formula & space group & theory & result \\
\hline
Hf3Zr3Os4Hg3 & R3m, no. 160 & r²SCAN & volume of the unit cell (hexagonal axes) 739.8 Å³; number of formula units Z 3; volume per atom 18.97 Å³ \\
CoFe & P4/nmm, no. 129 & PET-OMat-S (machine-learned potential) & unit cell volume (4 atoms) 45.39 Å³ \\
SrLaIr4 & F-43m & HSE06 & unit cell volume (Z = 4) 451.6 Å³; volume per atom 18.82 Å³ \\
InAl3Sb4 & I-42m, no. 121 & r²SCAN & conventional cell volume (16 atoms) 493.2 Å³ \\
Al4GaNPAs3 & Cm & PBEsol & unit cell volume 388.2 Å³; number of formula units Z 2 \\
Cu23ZnAs7PoS32 & P1, no. 1 & r2SCANh & volume of the unit cell (Z = 1) 1183 Å³ \\
breithauptite (NiSb) & P63/mmc & PBEsol & cell volume (Z = 2) 67.33 Å³ \\
Sn2BiSbSe4S & Cm, no. 8 & PET-OMAD-S+D3(BJ) (machine-learned potential) & unit-cell volume (18 atoms) 468.9 Å³ \\
Mo6CoPt & Pm-3, no. 200 & PBEsol & cell volume V (8 atoms) 117.8 Å³ \\
YHF & F-43m, no. 216 & PBE & unit cell volume (Z = 4) 159.5 Å³; volume per atom 13.29 Å³ \\
Ta2FeCoRh2Zn2 & P-4m2, no. 115 & r²SCAN & unit-cell volume 110.7 Å³; number of atoms in the cell 8 \\
KAg2SbSe4 & I-42m, no. 121 & HSE06 & cell volume V 476.1 Å³; number of atoms in the cell 16 \\